Calculated properties

We ran r2SCAN+rVV10 on chalcopyrite InGaSb2 and found that its specific heat at 300 K is 0.225 J/(g K). When YAg6Si2 [P4/mmm, tetragonal] is calculated with DFT-r2SCAN, the width of hyperbolic range is 0.00 eV and the mean interband ε2 from 800 to 2500 nm is 38. When a phosphorus vacancy (V_P) in Cd2SnSiP4 [I-4, tetragonal] (at the chemical potential limit most favorable to the defect) is calculated with r2SCAN with HSE06 band edges, the formation energy with Fermi level at valence band top (charge +3) is 1.08 eV, the formation energy with Fermi level at valence band top (charge +2) is 0.99 eV, the formation energy with Fermi level at valence band top (charge +1) is 0.92 eV, the formation energy with Fermi level at valence band top (charge 0) is 1.88 eV, the formation energy with Fermi level at valence band top (charge -1) is 3.08 eV and the formation energy with Fermi level at valence band top (charge -2) is 5.12 eV. When bismuth-site lead (Pb_Bi) in BiIn2GaS6 [P2_1/m, monoclinic] (at the chemical potential limit most favorable to the defect) is calculated with r2SCAN+rVV10 with HSE06 band edges (remark: further charges may be stable), the formation energy with Fermi level in mid gap is 0.28 eV. Experimentally, Li (Im-3m) has a Young's modulus of 11.47 GPa. Experimentally, Li (bcc, Im-3m) has a shear modulus of 4.3 GPa. We ran DFT-PBEsol on 9R lithium [R-3m, rhombohedral] (remark: doubtful: the result may have an error that comes from the set-up or the analysis) and found that its shear modulus (Hill average) is 4.59 GPa and its Young's modulus (Hill average) is 12.38 GPa. We ran DFT-r2SCAN on Zr4GaN2 [Cmcm] and found that its plasma energy (a) is 4.6 eV, its plasma energy (b) is 2.3 eV and its plasma energy (c) is 2.3 eV. We ran r2SCAN+rVV10 and r2SCAN on ZrP2Se6 [R3] and found that its elastic constant (C15) is 2.6 GPa. We ran HSE06 with spin–orbit coupling on mobile electrons in Y2RhSbO7 [Imma, orthorhombic] and found that its highest power factor over relaxation time (with a coefficient of at least 100 microvolt per K, 300 K) is 3.6 ×10¹⁰ W/(m K² s) and its highest power factor over relaxation time (with a coefficient of at least 100 microvolt per K, 600 K) is 11 ×10¹⁰ W/(m K² s). When Pd3PtAl4 [R3, rhombohedral] is calculated with DFT-r2SCAN, the field gradient Vzz (Pd) is 0.93 ×10²¹ V/m², the field gradient's asymmetry (Pd) is 0.77, the quadrupole coupling size (Pd) is 14.8 MHz and the highest NQR line (Pd) is 4.07 MHz. We ran HSE06 with spin–orbit coupling on electrons in KLi6TaO6 [R-3m] and found that its Seebeck coefficient at 600 K (doping 1e+18 per cm³) is -778 μV/K, its Seebeck coefficient at 600 K (doping 1e+19 per cm³) is -579 μV/K, its Seebeck coefficient at 600 K (doping 1e+20 per cm³) is -381 μV/K and its Seebeck coefficient at 600 K (doping 1e+21 per cm³) is -182 μV/K. When Mg2MnF6 [P4_2/mnm, tetragonal] is calculated with r2SCAN+U, the mean Bader charge (Mg) is 1.80 e, the mean Bader charge (Mn) is 1.66 e and the mean Bader charge (F) is -0.88 e. We ran TM on zirconium-site zinc (Zn_Zr) in Co2ZrSi2 [I4/mmm, tetragonal] (1 of 5 replaced) and found that its density of states within about 0.4 eV of the Fermi level is 0.512 states/eV per atom. When TiWPtAl3 [Amm2, orthorhombic] (uniaxial strain ε = -2% along [010]) is calculated with DFT-PBEsol, the density of states within about 0.2 eV of the Fermi level is 0.303 states/eV per atom, the energy relative to the unstrained cell is 2.528 meV/atom and the uniaxial stress, positive in tension is -2.819 GPa. We ran DFT-PBEsol on MoAg [P21/m] and found that its volume is 16.0 Å³ per atom. When SrFeC [P4/nmm, tetragonal] is calculated with r2SCAN+rVV10, the plasmonic quality −ε1/ε2 at 633 nm is 0.08, the sunlight absorbed by an opaque piece is 55 %, the daylight through a 10 nm film is 44 %, the width of hyperbolic range is 0.00 eV and the mean interband ε2 from 800 to 2500 nm is 23. When NbV2O6 [P1, triclinic] is calculated with r2SCAN+U, the net moment is 0.00 μB per atom. We ran r2SCAN+U+rVV10 on TlCo2SnCl8 [R-3, rhombohedral] and found that its volume is 25.5 Å³ per atom. We ran DFT-r2SCAN on Ta2V3Si [P6_3/mmc, hexagonal] (face: (0 0 1)) and found that its surface energy of the lowest termination of (001) is 2.35 J/m². We ran DFT-r2SCAN on lanthanum vanadate [P4/nbm, tetragonal] and found that its rms displacement along one axis at 0 K (La) is 0.033 Å, its rms displacement along one axis at 0 K (V) is 0.039 Å and its rms displacement along one axis at 0 K (O) is 0.059 Å. We ran r2SCAN with HSE06 band edges on a hydrogen interstitial (H_i) in Ba2Zr7O16 [R-3, rhombohedral] and found that its transition level above valence band (+1/-1) is 3.90 eV and its transition level below conduction band (+1/-1) is 1.53 eV. When In12SeS3 [R-3m, rhombohedral] is calculated with DFT-HSE06, the density of states within about 0.4 eV of the Fermi level is 0.315 states/eV per atom and the energy of mixing from In3Se and In3S in the R-3m structure is 2.247 meV/atom. When VFePtPd [I-4m2, tetragonal] is calculated with DFT-PBEsol (remark: doubtful), the bulk modulus is 217 GPa. When the (100) surface of MgPbSe2 [C2/m] (4.0 Å film) is calculated with rVV10 (remark: doubtful: it includes the strain energy of another functional's geometry), the surface energy is 0.44 J/m². When Cs4SrGe3Se9 [R3, rhombohedral] is calculated with r2SCAN+rVV10, the energy above hull is 0.0 meV/atom, the cohesive energy is 3.56 eV/atom and the density is 4.61 g/cm³.